Simulation summary

Calculations on MnInGa2O6 [P-1, no. 2] with DFT-HSE06 yield a unit-cell volume of 234.4 Å³ and a number of formula units Z of 2.
With DFT-r2SCAN, we obtain for TaIrSi [Pnma, no. 62] a volume of the conventional unit cell (Z = 4) of 176.0 Å³ and a volume per atom of 14.67 Å³.
With DFT-r2SCAN, we obtain for HfRhCuAl [F-43m, no. 216] a unit-cell volume (16 atoms) of 242.3 Å³ and a volume per atom of 15.15 Å³.
With DFT-r2SCAN, we obtain for TlIn2GaO5 [P63/mmc] a unit-cell volume (18 atoms) of 238.5 Å³.
With DFT-PBE, we obtain for CsTl [I4/mmm] a unit cell volume (Z = 12) of 1269 Å³ and a volume per atom of 52.87 Å³.
Calculations on Tl2HfO3 [Cmcm] with r2SCAN+rVV10 yield a volume of the unit cell of 437.0 Å³ and a number of formula units Z of 4.
With DFT-r2SCAN, we obtain for Ga2Si [P2/c, no. 13] a conventional cell volume of 1423 Å³ and a number of formula units Z of 24.
With DFT (LDA), we obtain for Y5GaN6 [P2/m, no. 10] a volume of the unit cell of 159.7 Å³ and a number of formula units Z of 1.